| Formula | Space group | Functional | Net moment [μB/atom] |
|---|---|---|---|
| nickelphosphide (Ni₃P) | - | r²SCAN-L | 0.00 |
| FeSb₂ | #140 | r²SCAN | 0.88 |
| BaCu3Ga5 | P6/mmm | r²SCAN | 0.00 |
| Si3S7 | P-1 | r²SCAN+rVV10 | 0.00 |